DFT results

Task: estimate the r2SCAN+D3(BJ)-ATM result for the Ga<sub>C</sub><sup>0</sup> defect (site 1 of 2) in trigonal Hf<sub>8</sub>Ga<sub>2</sub>C<sub>3</sub>N<sub>3</sub> [P-3m1] (pure-element reservoirs, 48-atom supercell).
Answer: ΔE<sub>f</sub> 5.0 eV

Q: What does r2SCAN meta-GGA give for tetragonal ordered SrMg<sub>0.5</sub>Zn<sub>1.5</sub>Al<sub>2</sub> [P-4m2]?
A: The Sr 4d projected DOS at the Fermi level (states/eV per Sr atom) is 0.52, the Zn 3d projected DOS at the Fermi level (states/eV per Zn atom) is 0.013 and the Al 3p projected DOS at the Fermi level (states/eV per Al atom) is 0.59.

Task: estimate the r2SCAN meta-GGA result for BaZn9Al2 [I41/amd].
Answer: atomic volume 17 Å^3/atom

Task: estimate the r2SCAN+SOC result for Nb6Pd7 [R-3m].
Answer: DOS within ~0.4 eV of E<sub>F</sub> 1.034 states/eV per atom

Task: estimate the r2SCAN+rVV10 result for orthorhombic V<sub>4</sub>CoNi<sub>3</sub>Si<sub>4</sub> [Pmm2].
Answer: atomic volume 13 Å^3/atom

Q: What does r2SCAN meta-GGA give for the monoclinic Na<sub>2</sub>Ti<sub>6</sub>O<sub>13</sub> (20-1) surface [C2/m]?
A: The surface energy is 0.8 J m-2.

Q: What does GGA-PBEsol give for AlB2 [P6/mmm] (+1.2% uniaxial strain along [11-20])?
A: The calculated E<sub>gap</sub> is 0.0 eV.

Q: What does r2SCAN meta-GGA give for Ti6IrN [P-1]?
A: The Ti 3d projected DOS at the Fermi level (states/eV per Ti atom) is 0.74, the Ir 5d projected DOS at the Fermi level (states/eV per Ir atom) is 0.15 and the N 2p projected DOS at the Fermi level (states/eV per N atom) is 0.033.

Q: What does r2SCAN meta-GGA give for Sc2HfGaC [P4/mmm]?
A: The ρλ figure of merit along the worst transport axis is 22.8 ×10⁻¹⁶ Ω m².

Q: What does r2SCAN+U give for ScMoO4 [Pbcn]?
A: The calculated E<sub>gap</sub> is 1.1 eV.

Task: estimate the r2SCAN meta-GGA result for K2URuO6 [Fm-3m].
Answer: electronic density of states at the Fermi level N(E<sub>F</sub>) 0.24 per eV per atom

Task: estimate the GW (G0W0 from r2SCAN) result for monoclinic AuPO<sub>4</sub> [C2/c].
Answer: calculated E<sub>gap</sub> 4.3 eV

Q: What does r2SCANh give for triclinic ordered Mg<sub>1.5</sub>Cd<sub>0.5</sub>Zn<sub>2</sub>Si<sub>3</sub>As<sub>6</sub>S [P1]?
A: The calculated smallest direct band-gap energy E<sub>g</sub>,dir is 2.30 eV, the calculated E<sub>g</sub>^SOC is 2.24 eV and the formation energy with respect to competing phases is 43 meV atom⁻¹.

Task: estimate the r2SCAN+rVV10 result for tetragonal CuTaF<sub>6</sub> [P4<sub>2</sub>/mcm].
Answer: formation energy from the elements -2.9 eV per atom

Task: estimate the r2SCAN meta-GGA result for monoclinic Ba<sub>3</sub>Pd<sub>4</sub>In<sub>2</sub> [C2/m].
Answer: shear modulus μ 17.4 GPa, Young's modulus of elasticity 46.8 GPa, lateral contraction ratio ν 0.34, crystallographic density D<sub>x</sub> 7.19 g cm⁻³, bulk modulus B 48.4 GPa and elastic anisotropy (universal index) 0.38

Q: What does r2SCAN meta-GGA give for Ti2(PO4)2(SO4) [Cc]?
A: The number of electrons in occupied 2p states per O atom is 4.9 and the occupied O 2p band center relative to the valence band maximum is -3.01 eV.

Q: What does r2SCAN meta-GGA give for BaPdGa [C2/m]?
A: The CIE L* is 81, the redness (a*) is 1, the CIELAB b* is 15 and the CIELAB chroma C* is 15.

Task: estimate the r2SCAN meta-GGA result for the 2H delafossite AgAlO<sub>2</sub> (10-10) surface (AgO<sub>2</sub>-terminated, with 2 Al beneath).
Answer: calculated band gap at the surface 1.46 eV

Q: What does r2SCAN meta-GGA give for monoclinic CuAl<sub>2</sub>CrTi<sub>2</sub>S<sub>8</sub> [Cm] (for T = 300 K)?
A: The κ<sub>lat</sub> is 8.1 W/mK, the isotope-pure lattice thermal conductivity (LTC) is 8.2 W/mK, the lattice thermal conductivity including grain-boundary scattering (100 nm grains) is 3.6 W/mK, the lattice heat diffusivity is 4.0 mm²/s, the volumetric heat capacity at constant volume is 2.02 MJ/(m³ K) and the heat-capacity-weighted anharmonic linewidth (% of frequency) is 1.2.

Task: estimate the r2SCAN+rVV10 result for KSr4Ti2Ta6Ru16Sn8 [I4/mmm].
Answer: crystallographic density D<sub>x</sub> 9.20 g cm⁻³ and formation energy with respect to competing phases 45 meV atom⁻¹

Q: What does r2SCAN meta-GGA give for rhombohedral Sc<sub>2</sub>VAl<sub>3</sub> [R-3m]?
A: The elastic tensor component C<sub>11</sub> is 188 GPa, the elastic tensor component C<sub>12</sub> is 52.6 GPa, the elastic tensor component C<sub>13</sub> is 40.4 GPa, the elastic tensor component C<sub>33</sub> is 211 GPa, the elastic tensor component C<sub>44</sub> is 73.7 GPa and the elastic tensor component C<sub>14</sub> is 9.9 GPa.

Q: What does r2SCAN meta-GGA give for tetragonal TaVNi<sub>14</sub> [P4/mmm]?
A: The atomic volume is 11 Å^3/atom.

Q: What does r2SCAN+rVV10 give for NaBaP [P-62m] (at 600 K)?
A: The cubic anharmonic force as a percentage of the harmonic force at classical thermal displacements is 26, the percentage share of four-phonon interactions in the scattering of heat-conducting phonons is 11 and the percentage contribution of tunneling to thermal conductivity is 15.

Q: What does r2SCAN meta-GGA give for monoclinic Ac<sub>2</sub>ZnRhO<sub>6</sub> [P2<sub>1</sub>/c]?
A: The m<sub>e</sub>* (DOS) is 9.3 m0, the electron effective density of states (Nc) at 300 K is 7.1e+20 cm⁻³, the spacing of the two lowest conduction bands in the spin channel of the CBM is 0.00 eV, the hole effective mass is 6.7 m0, the density of states effective mass of holes is 7.1 m0 and the effective DOS N<sub>v</sub> (T = 300 K) is 4.8e+20 cm⁻³.